Computed values

## barium tetragermanate-type BaO9Si4 (space group P321, no. 150), vacancy on the barium sublattice (V_Ba)
HSE06 results
transition level above valence band (0/-2): 1.24 eV
transition level below conduction band (0/-2): 5.21 eV

## ordered PbSbO2Br0.5Cl0.5 (space group Amm2, no. 38), +0.8% uniaxial deformation along [001]
r2SCAN results
energy relative to the unstrained cell: 0.156 meV/atom
uniaxial stress, positive in tension: 0.315 GPa